Calculations on ZrRhCu2 [I-4m2, No. 119] with r²SCAN yield an energy above hull of 64 meV/atom, a cohesive energy of 5.11 eV/atom, a states at Fermi level of 0.43 per eV per atom, an unenhanced Sommerfeld coefficient of 4.08 mJ/(mol K²) and a density of 9.18 g/cm³.
With r²SCAN, we obtain for La2Ag7Al3 [P2/m, No. 10] an energy above hull of 4 meV/atom, a cohesive energy of 3.54 eV/atom, a states at Fermi level of 0.43 per eV per atom, an unenhanced Sommerfeld coefficient of 12.1 mJ/(mol K²) and a density of 7.55 g/cm³.
Calculations on Mn3Ni12Cu [P4/mmm, No. 123] with r²SCAN yield an energy above hull of 17 meV/atom, a cohesive energy of 4.47 eV/atom, a states at Fermi level of 0.63 per eV per atom, an unenhanced Sommerfeld coefficient of 23.8 mJ/(mol K²) and a density of 8.77 g/cm³.
Calculations on SrPt3Ge [Cmcm, No. 63] with r²SCAN yield an energy above hull of 0.0 meV/atom, a cohesive energy of 5.37 eV/atom, a states at Fermi level of 0.21 per eV per atom, an unenhanced Sommerfeld coefficient of 2.50 mJ/(mol K²), a density of 12.79 g/cm³ and a formation energy with spin-orbit coupling of -0.783 eV/atom.
With r²SCAN, we obtain for Ca2Pd2Pt4P [I4/mmm, No. 139] an energy above hull of 40 meV/atom, a cohesive energy of 5.13 eV/atom, a states at Fermi level of 0.48 per eV per atom, an unenhanced Sommerfeld coefficient of 10.26 mJ/(mol K²), a density of 11.74 g/cm³ and a formation energy with spin-orbit coupling of -0.817 eV/atom.
Calculations on Ga2SnSb [I-42d, No. 122] with r2SCAN+rVV10 yield an energy above hull of 100 meV/atom, a cohesive energy of 3.08 eV/atom, a states at Fermi level of 0.52 per eV per atom, an unenhanced Sommerfeld coefficient of 4.88 mJ/(mol K²), a density of 5.52 g/cm³ and a formation energy with spin-orbit coupling of -0.009 eV/atom.
With r²SCAN, we obtain for Ca2Au9Zn3 [C222, No. 21] an energy above hull of 7 meV/atom, a cohesive energy of 3.29 eV/atom, a states at Fermi level of 0.27 per eV per atom, an unenhanced Sommerfeld coefficient of 8.8 mJ/(mol K²), a density of 13.07 g/cm³ and a formation energy with spin-orbit coupling of -0.485 eV/atom.
Calculations on Ta3Al2N [P4_132, No. 213] with r²SCAN yield an energy above hull of 2 meV/atom, a cohesive energy of 6.70 eV/atom, a states at Fermi level of 0.26 per eV per atom, an unenhanced Sommerfeld coefficient of 3.72 mJ/(mol K²), a density of 11.81 g/cm³ and a formation energy with spin-orbit coupling of -0.724 eV/atom.